Simulation summary

Q: What does r2SCAN+rVV10 give for Au3Ga2Te4 (C2/c, monoclinic)?
A: The electric field gradient V_zz at Ga is 4.23 ×10²¹ V/m², the electric field gradient asymmetry η at the gallium nucleus is 0.99, the Ga quadrupolar coupling constant C_Q (absolute value) is 17.5 MHz and the highest Ga NQR frequency is 10.1 MHz.

Q: What does r2SCAN+SOC give for electrons in CdIn2SnAs4 (I-42m) (remark: The undoped crystal's own electrons and holes change the coefficient by 10 μV/K or more up to 10¹⁸ per cm³ at 600 K and up to 10¹⁸ at 900 K, and the second set's often at heavier doping and lower temperature too. Those values hang on the gap, and on giving electrons and holes the same relaxation time. r2SCAN usually makes a gap too narrow. HSE06 gives these bands a gap of 0.30 eV)?
A: The thermopower S with 1e+18 carriers/cm³ at 900 K is -72 μV/K and the thermopower S with 1e+19 carriers/cm³ at 900 K is -90 μV/K.

Q: What does r2SCAN+rVV10 give for Bi4SnTe7 (P-3m1, trigonal)?
A: The conduction-band effective mass is 0.26 mₑ.

Task: estimate the r2SCAN+rVV10 result for K4UNp3S8 (R-3m, rhombohedral).
Answer: formation energy per atom -1.90 eV/atom

Q: What does r2SCAN give for Pd7Pt3 (C2/m, monoclinic)?
A: The magnetic moment per atom is 0.36 μB per atom.

Task: estimate the r2SCAN result for CaYPdPt (Amm2).
Answer: C_abs/V of a small sphere in water (400–700 nm) 18 μm²/μm³ and C_abs/V of a small sphere in water (700–1350 nm) 6.4 μm²/μm³

Task: estimate the r2SCAN result for CaEu(CN2)Br2 (Cm, monoclinic).
Answer: spacing between the uppermost valence band and the next one of like spin 0.00 eV

Task: estimate the HSE06 result for Li4AlSbO6 (C2, monoclinic).
Answer: calculated E_gap 6.01 eV

Q: What does r2SCAN+rVV10 give for Hf2CO2 (P-1)?
A: The volumetric mass density is 10.94 g/cm^3, the formation energy with respect to competing phases is 161 meV per atom, the energy of cohesion is 7.96 eV/atom and the Fermi-level density of states is 0.06 per eV per atom.

Q: What does MACE-MPA-0 (machine-learned potential) give for BeCuAgSnTe4 (I-4, tetragonal)?
A: The elastic constant C44 is 23.81 GPa, the Γ-point frequency of the computational cell's topmost phonon branch is 446.5 1/cm, the enthalpy of mixing ΔH_mix from the I-4 end members BeCu2SnTe4 and BeAg2SnTe4 is -0.812 meV per atom, the Voigt-Reuss-Hill Poisson ratio ν_VRH is 0.326, the speed of sound (longitudinal, polycrystalline) is 3.432 km s⁻¹ and the shear sound speed (polycrystalline) is 1.745 km s⁻¹.

Q: What does r2SCAN+U give for AlCrSnO6 (P42nm, tetragonal)?
A: The average QTAIM charge of Al is 2.60 e, the average QTAIM charge of Cr is 2.23 e, the average QTAIM charge of Sn is 2.61 e and the average QTAIM charge of O is -1.24 e.

Task: estimate the rSCAN result for VSi2 (Fm-3m, cubic) (remark: doubtful: it includes the strain energy of another functional's geometry).
Answer: ΔE (vs. P6422 phase) 716.0 meV per atom

Q: What does BLYP give for Co2NbSi2 (Fmmm, orthorhombic)?
A: The DOS within ~0.4 eV of E_F is 0.682 states/eV per atom.

Q: What does r2SCAN give for YCrRh4Ga2 (P4/mmm, tetragonal)?
A: The density of states at the Fermi energy is 0.28 per eV per atom.

Task: estimate the r2SCAN with HSE06 band edges result for Te on As's site in TaRuAs (F-43m).
Answer: charge-state transition level (1+/0) referenced to the VBM 1.32 eV and charge-state transition level (1+/0) under the CBM 0.00 eV

Task: estimate the r2SCAN result for K2PtPu3O12 (P1, triclinic).
Answer: energy above hull (E_hull) 100 meV per atom, energy of cohesion 5.06 eV/atom, volumetric mass density 6.12 g/cm^3 and formation energy E_f calculated with spin–orbit coupling (SOC) -2.297 eV/atom

Q: What does r2SCAN give for MoPd2Au2 (P-3m1, trigonal)?
A: The average volume per atom is 16.1 A^3/atom.

Q: What does r2SCAN+U give for BiMn2O2(PO4) (Pnma, orthorhombic)?
A: The formation energy per atom is -2.16 eV/atom.

Q: What does r2SCAN+SOC give for electrons in CuIn2PSe2 (I-4m2) (remark: The undoped crystal's own electrons and holes change the coefficient by 10 μV/K or more up to 10¹⁸ per cm³ at 600 K and up to 10¹⁹ at 900 K, and the second set's often at heavier doping and lower temperature too. Those values hang on the gap, and on giving electrons and holes the same relaxation time. r2SCAN usually makes a gap too narrow)?
A: The thermopower S with 1e+18 carriers/cm³ at 900 K is -88 μV/K and the thermopower S with 1e+19 carriers/cm³ at 900 K is -105 μV/K.

Q: What does PET-MAD-S 1.6 (machine-learned potential) give for Cs2NbF4 (I4/mmm)?
A: The formation energy per atom is -2.54 eV/atom.

Task: estimate the PBEsol result for NaBrF2 (P63/mmc, hexagonal) (at a pressure of 4 GPa) (remark: without LO-TO splitting).
Answer: highest phonon wavenumber at q = 0 (without LO–TO splitting) 551 1/cm

Q: What does a dielectric-dependent hybrid+SOC give for KNbO3/SrTiO3 on SrTiO3(001) (remark: this method failed a lab check: barrier for electrons)?
A: The ΔE_c (SrTiO3 relative to KNbO3) is 0.708 eV.

Task: estimate the LDA result for KTlBr2 (P4/mmm, tetragonal).
Answer: average volume per atom 32.7 A^3/atom

Task: estimate the r2SCAN with HSE06 band edges result for a zirconium antisite on the barium site (Zr_Ba) in NASICON-type BaZr4(PO4)6 (remark: further charges may be stable).
Answer: E_ZPL (hole capture, initial charge +1) 3.64 eV, lattice relaxation energy for hole capture by the +1 charge state 1.33 eV, mean phonon energy E_ph for capture of a hole by the +1 charge state 70 meV, lower bound on the electron–phonon coupling strength (Huang–Rhys S) for hole capture at defect charge +1 19.0, classical barrier for nonradiative hole capture in charge state +1 1.00 eV and peak photon energy emitted if hole capture by the +1 charge state is radiative 2.31 eV

Task: estimate the r2SCAN+rVV10 result for BaHI2 (C2/m).
Answer: nearest-neighbour H–H distance 0.75 angstrom, shortest Ba–H distance 3.10 angstrom and shortest H–I distance 3.21 angstrom

Task: estimate the r2SCAN result for K2ThRe2N6 (C2/m, monoclinic).
Answer: energy separation between the two highest valence bands 0.13 eV

Task: estimate the r2SCAN+rVV10 with HSE06 band edges result for interstitial bismuth (Bi_i) in Ca5Bi3F (I4/mcm, tetragonal) (optimal growth conditions for forming the defect) (remark: further charges may be stable).
Answer: defect formation energy at the valence band maximum (q = 0) 1.95 eV and defect formation energy at the valence band maximum (q = -1) 1.96 eV

Task: estimate the r2SCAN result for TiCo6As4 (P-6m2, hexagonal).
Answer: Ti 3d projected DOS at the Fermi level (states/eV per Ti atom) 1.07, Co 3d projected DOS at the Fermi level (states/eV per Co atom) 0.45, As 4s projected DOS at the Fermi level (states/eV per As atom) 0.013 and As 4p projected DOS at the Fermi level (states/eV per As atom) 0.12

Task: estimate the optB86b-vdW result for Ta3VW2C3 (P3m1, trigonal).
Answer: calculated E_gap 0.00 eV

Q: What does r2SCAN with HSE06 band edges give for Mg on La's site in Ba2LaTaO6 (C2/m)?
A: The zero-phonon transition energy for electron capture by the q = 0 defect is 3.96 eV, the relaxation energy E_rel (electron capture, initial charge 0) is 1.22 eV, the avg. phonon energy (e⁻ capture at q = 0) is 44 meV, the Huang–Rhys factor (lower bound) for electron capture in the 0 charge state is 27.6, the classical barrier for electron capture by multiphonon emission at a center of charge 0 is 1.52 eV and the E_em (radiative e⁻ capture, initial charge 0) is 2.73 eV.

Q: What does r2SCAN-L give for Zr3C2N (P-3m1, trigonal)?
A: The DOS within ~0.2 eV of E_F is 0.178 states/eV per atom.

Task: estimate the r2SCAN result for Li4B2O5 (C2/c, monoclinic).
Answer: volumetric mass density 2.22 g/cm^3, formation energy with respect to competing phases 41 meV per atom and energy of cohesion 5.42 eV/atom